Pt2NbS6 [C2/m] by rVV10 → V/N 20.7 Å3/atom
trigonal B3N2As [P3m1], neutral N_i, 48-atom cell by r²SCAN+SOC → density of electronic states g(E) within roughly 0.4 eV on either side of the Fermi level 0.050 states/eV per atom
cubic Hf3Zn3N [Fd-3m], La_Hf, 1 in 12 by r²SCAN → ΔE_sub 1.74 eV
rhombohedral GeTe(11-20) covered by cubic ZrC(100) by r²SCAN+rVV10 with HSE06 band edges (remark: this method failed a lab check: a barrier's change between two metals on one substrate) → Schottky barrier to the conduction band 0.79 eV
α-B6O(01-12) deposited on cubic BeSe(110) by r²SCAN+rVV10 with HSE06 band edges → valence band discontinuity ΔEv (positive if higher in B6O) 0.475 eV, conduction band discontinuity ΔEc (positive if higher in B6O) -0.0570 eV
trigonal BaBiSbO6 [P-31c], Sn_Bi by r²SCAN with HSE06 band edges (remark: further charges may be stable) → zero-phonon line energy E_ZPL for capture of an electron by the defect with charge 0 1.64 eV, Franck–Condon shift for electron capture at charge 0 1.36 eV, average phonon energy ⟨ħω⟩ for electron trapping at a defect of charge 0 55 meV, lower-bound Huang-Rhys factor for capture of an electron by the defect with charge 0 24.9, classical barrier for electron capture by multiphonon emission at a center of charge 0 0.01 eV
triclinic Nb3MoAl4 [P-1] by vdW-DF2 → density of electronic states g(E) within roughly 0.4 eV on either side of the Fermi level 0.714 states/eV per atom
tetragonal Ni6InPb [P4/mmm] by r²SCAN+DMFT at 600 K with a fixed double counting, paramagnetic → Eg (DMFT, paramagnetic) 0.0 eV, largest unscreened (instantaneous) local moment along one axis within DMFT 0.99 μB, largest long-lived local moment along one axis in paramagnetic DMFT 0.20 μB
rhombohedral Rh3Cu5 [R-3m] by r²SCAN → ⟨ε2^inter⟩ (800–2500 nm) 58
SnPt2O6, nanosheet by revTPSS → calculated widest DOS gap near the Fermi level EF 1.942 eV, calculated energy separation between the highest filled and lowest empty states 1.942 eV
monoclinic LaCoC [P21/c] by r²SCAN → number of electrons in occupied 2p states per C atom 3.2, occupied C 2p band centre relative to EF -4.03 eV
orthorhombic MgSn2O3(001) surface [Pnma], terminated by O over Sn, from the bulk band edges by HSE → CBM depth below vacuum 3.41 eV
stannite Cu2CdSnTe4(001) with a cubic KCl(100) overlayer by r²SCAN+rVV10 → ideal work of separation 0.268 J m⁻², shortest nearest-neighbour distance across the interface 2.41 Å, dipole-induced potential shift at the interface -1.01 eV
orthorhombic Sc2NbGa3 [Cmmm] by r²SCAN → number of electrons in occupied 3d states per Sc atom 1.9, occupied Sc 3d band centre relative to EF -1.87 eV, number of electrons in occupied 4d states per Nb atom 4.4, occupied Nb 4d band centre relative to EF -1.93 eV, number of electrons in occupied 4s states per Ga atom 1.1, occupied Ga 4s band centre relative to EF -6.81 eV
rhombohedral MgGa2Te4 [R-3m] by rVV10 → elastic constant C44 10.23 GPa, ν_VRH 0.296
tetragonal FrAgF3 [I4/mcm] by r²SCAN → net magnetic moment μ 0.00 μ_B/atom